1. orthorhombic Al2O3 (Pnnm): DFT-r2SCAN electron density-of-states effective mass 0.46 mₑ, conduction band effective density of states N_c at room temperature 7.8e+18 cm^-3, energy offset of the second conduction band from the first 1.49 eV, hole effective mass m_h* 2.4 mₑ, effective hole mass for density of states calculations 9.9 mₑ, valence-band effective DOS at room temperature 7.8e+20 cm^-3
2. monoclinic SrGeMoO5 (C2/c): r2SCAN+U electron density-of-states effective mass 7.8 mₑ, conduction band effective density of states N_c at room temperature 5.4e+20 cm^-3, spacing of the two lowest conduction bands in the spin channel of the CBM 0.00 eV, hole effective mass m_h* 0.80 mₑ, effective hole mass for density of states calculations 6.2 mₑ, valence-band effective DOS at room temperature 3.9e+20 cm^-3